Calculated properties

YAu4Zn (C2/m) / r²SCAN / formation energy relative to the convex hull: 68 meV per atom / cohesive energy Ec: 3.73 eV/atom / Fermi-level density of states: 0.35 per eV per atom / bare Sommerfeld coefficient: 4.98 mJ/(mol K²) / crystallographic density Dx: 13.33 g cm⁻³ / formation energy per atom including spin-orbit coupling: -0.524 eV/atom
IrAuIn3 (P2) / r²SCAN / formation energy relative to the convex hull: 106 meV per atom / cohesive energy Ec: 3.73 eV/atom / Fermi-level density of states: 0.33 per eV per atom / bare Sommerfeld coefficient: 3.85 mJ/(mol K²) / crystallographic density Dx: 10.84 g cm⁻³ / formation energy per atom including spin-orbit coupling: -0.177 eV/atom
Al3ZnCo2 (110) surface (P4/mmm), 8.1 Å thick layer / PBEsol+DMFT / Sommerfeld coefficient γ: 19.164 mJ/(mol K²)
Ba3STe2 (P-3m1) / PET-OMAD-S (machine-learned potential) / entropy at 298.15 K: 283.20 J/(mol K)
Na3CeTh2Te6 (C2/m) / r2SCAN+rVV10 / formation energy relative to the convex hull: 35 meV per atom / cohesive energy Ec: 4.33 eV/atom / Fermi-level density of states: 0.71 per eV per atom / bare Sommerfeld coefficient: 19.9 mJ/(mol K²) / crystallographic density Dx: 6.14 g cm⁻³
Co2PdZn8 (Immm) / r²SCAN / formation energy relative to the convex hull: 92 meV per atom / cohesive energy Ec: 2.39 eV/atom / Fermi-level density of states: 0.35 per eV per atom / bare Sommerfeld coefficient: 9.1 mJ/(mol K²) / crystallographic density Dx: 8.31 g cm⁻³
Hf3Au4Si2 (P-62m) / r²SCAN / formation energy relative to the convex hull: 52 meV per atom / cohesive energy Ec: 5.25 eV/atom / Fermi-level density of states: 0.33 per eV per atom / bare Sommerfeld coefficient: 7.02 mJ/(mol K²) / crystallographic density Dx: 14.36 g cm⁻³ / formation energy per atom including spin-orbit coupling: -0.605 eV/atom
RuLa2NaO6 (P21/c) / r²SCAN / vibrational entropy at 50 K: 17 J/(mol K) / vibrational entropy at 100 K: 60 J/(mol K) / vibrational entropy at 200 K: 149 J/(mol K) / vibrational entropy at 298 K: 222 J/(mol K) / vibrational entropy at 600 K: 377 J/(mol K) / vibrational entropy at 1000 K: 500 J/(mol K)
ZnAgLa2 (P4/mmm) / r²SCAN / formation energy relative to the convex hull: 2 meV per atom / cohesive energy Ec: 3.35 eV/atom / Fermi-level density of states: 0.93 per eV per atom / bare Sommerfeld coefficient: 8.72 mJ/(mol K²) / crystallographic density Dx: 6.92 g cm⁻³
Sc2NbB6 (P6/mmm) / PBEsol+DMFT / Sommerfeld coefficient γ: 4.077 mJ/(mol K²)
Mn4WNb3 (Pmmm) / r²SCAN / formation energy relative to the convex hull: 127 meV per atom / cohesive energy Ec: 4.94 eV/atom / Fermi-level density of states: 0.38 per eV per atom / bare Sommerfeld coefficient: 7.20 mJ/(mol K²) / crystallographic density Dx: 10.16 g cm⁻³ / formation energy per atom including spin-orbit coupling: 0.084 eV/atom
Rh3Hf2Y2 (R-3m) / PBEsol+DMFT / Sommerfeld coefficient γ: 10.815 mJ/(mol K²)
Co3Y2P4 (P-4m2) / r²SCAN / formation energy relative to the convex hull: 52 meV per atom / cohesive energy Ec: 5.05 eV/atom / Fermi-level density of states: 0.37 per eV per atom / bare Sommerfeld coefficient: 7.92 mJ/(mol K²) / crystallographic density Dx: 5.94 g cm⁻³
Al5Ag5SrBa (Amm2) / r²SCAN / formation energy relative to the convex hull: 6 meV per atom / cohesive energy Ec: 3.30 eV/atom / Fermi-level density of states: 0.35 per eV per atom / bare Sommerfeld coefficient: 10.0 mJ/(mol K²) / crystallographic density Dx: 5.73 g cm⁻³
SrCu2Si (R-3m) / r²SCAN / formation energy relative to the convex hull: 6 meV per atom / cohesive energy Ec: 3.88 eV/atom / Fermi-level density of states: 0.30 per eV per atom / bare Sommerfeld coefficient: 2.84 mJ/(mol K²) / crystallographic density Dx: 5.16 g cm⁻³
VHf2Se3Te3 (P3m1) / PBEsol+DMFT / Sommerfeld coefficient γ: 44.919 mJ/(mol K²)